{"compound": "TaNb2Cu6In3", "space_group": "Cmmm", "method": "BEEF-vdW", "average volume per atom [Å³/atom]": 16.3}
{"compound": "PtTiSF6", "space_group": "I-42d", "method": "r²SCAN+U+rVV10", "formation enthalpy [eV atom⁻¹]": -2.47}
{"compound": "TaNiRuPt", "space_group": "Pmmm", "method": "r2SCAN meta-GGA", "C11 [GPa]": 416, "C12 [GPa]": 233, "C13 [GPa]": 200, "C22 [GPa]": 395, "C23 [GPa]": 184, "C33 [GPa]": 418}
{"compound": "Ta2W2O11", "space_group": "R-3m", "system": "two-dimensional (2D) nanosheet, 2 monolayers", "method": "r²SCAN+D3(BJ)", "energy of cleavage [J m-2]": 0.59}
{"compound": "Zr3Rh4As4", "space_group": "Pm", "method": "r2SCAN meta-GGA", "N(EF) [per eV per atom]": 0.64}
{"compound": "AuSbSe", "space_group": "Cm", "system": "at 300 K", "method": "r²SCAN+rVV10", "remark": "metallic, and in good metals electrons carry most of the heat; the lattice part leaves out scattering by electrons, so may be too high", "lattice thermal conductivity (κl) along [100] [W m-1 K-1]": 1.9, "phonon thermal conductivity along b [W m-1 K-1]": 8.6, "κph ∥ c [W m-1 K-1]": 4.0}
{"compound": "ludwigite-type Ni2AlO2(BO3)", "method": "r²SCAN+U", "formation enthalpy [eV atom⁻¹]": -2.27}
{"compound": "Sc5Si3N", "space_group": "P6_3/mcm", "method": "r2SCAN meta-GGA", "calculated band-gap energy [eV]": 0.00}
{"compound": "C2/m BiSe2 (100) deposited on P-3m1 CaMg2Bi2 (0001)", "method": "r²SCAN+rVV10", "interfacial work of separation [J m-2]": 0.79, "shortest interatomic distance across the interface [Å]": 2.53}
{"compound": "Mn13Cr3O32", "space_group": "C2/m", "method": "r²SCAN+U shifted to the HSE06 gap", "refractive index in the long-wavelength limit": 2.42, "optical dielectric constant": 5.87, "refractive index at a wavelength of 589 nm": 2.65, "birefringence Δn at long wavelengths": 0.077, "optical birefringence at 589 nm": 0.213, "E_onset (direct absorption, α = 1/μm) [eV]": 2.33}
{"compound": "Co2TiO4", "space_group": "Imma", "method": "r²SCAN+U and HSE06", "static dielectric constant": 64.7}
{"compound": "Bi2InO4Cl", "space_group": "P4/mmm", "method": "r2SCAN meta-GGA", "Bi–O nearest-neighbor distance [Å]": 2.21, "In–O nearest-neighbor distance [Å]": 2.32, "Bi–Cl nearest-neighbor distance [Å]": 3.37}
{"compound": "wurtzite ZnO", "space_group": "P6_3mc", "system": "Zn-site Ge (Ge_Zn), in the growth regime where the defect forms most readily", "method": "r²SCAN with HSE06 band edges", "remark": "further charges may be stable", "defect formation energy of the +2 charge state for EF at the valence band edge [eV]": -3.88}
{"compound": "C", "system": "interstitial N (N_i) diffusion, diamond-cubic, q = 0, unpaired electrons: 1", "method": "CCSD(T) embedded in RPA+", "remark": "The program warned of lost_moment", "E_mig for diffusion in three dimensions [eV]": 1.85}
{"compound": "Zn3(AsO4)2·4H2O", "space_group": "P-1", "system": "at 300 K", "method": "r2SCAN meta-GGA", "frequency below which phonons contribute 50% of κL [cm⁻¹]": 49, "frequency below which phonons contribute 90% of κL [cm⁻¹]": 113}
{"compound": "perovskite RbCuF3", "space_group": "I4/mcm", "method": "TASK", "calculated band-gap energy [eV]": 0.00}
{"compound": "Sr7La", "space_group": "Fm-3m", "method": "r2SCAN meta-GGA", "Drude plasma frequency [eV]": 2.05, "root-mean-square Fermi velocity [×10⁵ m/s]": 3.30, "ρ0 × λ [×10⁻¹⁶ Ω m²]": 40.2, "transport spin polarization Pt [%]": -47}
{"compound": "ScMg2ZrAg2Au2", "space_group": "P-4m2", "method": "r2SCAN meta-GGA", "average net Bader charge per Sc atom [e]": 1.61, "average net Bader charge per Mg atom [e]": 1.57, "average net Bader charge per Zr atom [e]": 1.62, "average net Bader charge per Ag atom [e]": -1.17, "average net Bader charge per Au atom [e]": -2.02}
{"compound": "Au3Pd on amorphous ZrO2", "method": "r2SCAN meta-GGA", "remark": "a learned potential made the glass; this method failed a lab check: effective work function on HfO₂", "Φm,eff [eV]": 4.99}
{"compound": "FrLi3S2", "space_group": "P-3m1", "system": "biaxially strained by +1% in the (10-10) plane", "method": "HSE06+BSE", "binding energy Eb of the lowest-energy direct exciton [eV]": 0.936, "refractive index at 589 nm including excitonic effects": 2.106}
{"compound": "LT-TiPtGe", "method": "PET-OMat-S (machine-learned potential)", "average volume per atom [Å³/atom]": 17.9}
{"compound": "V2MoO8", "space_group": "Cmm2", "system": "neutral O vacancy, site 4e at 0 0.19 0.61, O-rich", "method": "r²SCAN+rVV10", "remark": "Another defect let the crystal relax to a form that is 2 meV per atom lower, so the crystal is unstable at 0 K, and these numbers are for the undistorted form", "change in total magnetic moment [Bohr magnetons]": 0.0}
{"compound": "2H-SnS2", "method": "r2SCAN meta-GGA", "calculated band-gap energy [eV]": 1.89, "observed": "band gap = 2.3 eV (hexagonal)"}
{"compound": "LiBiF4", "space_group": "I41/a", "method": "r2SCAN meta-GGA", "lithium phonon band centre [cm⁻¹]": 394, "bismuth phonon band centre [cm⁻¹]": 106, "fluorine phonon band centre [cm⁻¹]": 242}
{"compound": "Rb2PdF6", "space_group": "Fm-3m", "method": "r2SCAN meta-GGA", "highest polar LO phonon frequency [cm⁻¹]": 628}
{"compound": "Pd2Se3", "space_group": "Cmcm", "method": "r²SCAN+rVV10", "average Bader volume of Pd [Å3]": 18.5, "average Bader volume of Se [Å3]": 25.6}
{"compound": "(10-10) Ti6Al2N surface", "space_group": "P-3m1", "system": "outermost layer TiAl, subsurface 2 Ti", "method": "r2SCAN meta-GGA", "out-of-plane displacement of outer aluminum atoms (positive away from the slab centre) [Å]": -0.01, "out-of-plane displacement of outer titanium atoms (positive away from the slab centre) [Å]": 0.01}
{"compound": "amorphous Sb15Te55S30", "method": "r²SCAN+rVV10", "remark": "a learned potential made the glass", "gravimetric density [g/cm^3]": 5.049, "tensile modulus [GPa]": 19.8, "mean coordination number (MCN)": 2.31, "mean bond length [Å]": 2.652, "formation energy relative to the pure elements [eV atom⁻¹]": 0.0183}
{"compound": "full-Heusler Co2FeSi", "system": "calculated at 300 K", "method": "r2SCAN meta-GGA", "remark": "metallic, and in good metals electrons carry most of the heat; the lattice part leaves out scattering by electrons, so may be too high", "electronic thermal conductivity at room temperature from the Wiedemann–Franz law (PBEsol) [W m-1 K-1]": 100, "κL [W m-1 K-1]": 31, "phonon thermal conductivity of the isotopically pure crystal [W m-1 K-1]": 32, "lattice thermal conductivity including grain-boundary scattering (100 nm grains) [W m-1 K-1]": 22, "lattice thermal diffusivity [mm²/s]": 9.4, "heat capacity at constant volume (Cv) [MJ/(m³ K)]": 3.32, "specific-heat-weighted anharmonic phonon linewidth in percent of frequency": 0.39}
{"compound": "BaTiPdAs2", "space_group": "I-4m2", "method": "r2SCAN meta-GGA", "abs(CQ) for Ti [MHz]": 19.5, "max. NQR freq. (Ti) [MHz]": 4.19, "principal EFG component Vzz at the As site [×10²¹ V/m²]": 8.69, "arsenic electric field gradient (EFG) asymmetry parameter": 0.62, "abs(CQ) for As [MHz]": 65.4, "max. NQR freq. (As) [MHz]": 34.7}
{"compound": "Mg5NiAu4", "space_group": "P4/mmm", "method": "r2SCAN meta-GGA", "remark": "metallic, and in good metals electrons carry most of the heat", "K/μ": 2.84, "longitudinal sound velocity [km/s]": 3.78, "shear sound velocity [km/s]": 1.85, "average elastic wave velocity vm [km/s]": 2.08, "Debye temperature [K]": 242, "amorphous limit of the lattice thermal conductivity [W m-1 K-1]": 0.64}
{"compound": "orthorhombic-II HfO2", "method": "r2SCAN meta-GGA", "c-axis hole mass mh,c [m_e]": 1.4, "hole effective mass along b [m_e]": 1.4, "a-axis hole mass mh,a [m_e]": 2.9}